Calculated properties

Ta5Mo3 in Cmmm; HSE06 hybrid DFT; calculated band gap 0.00 eV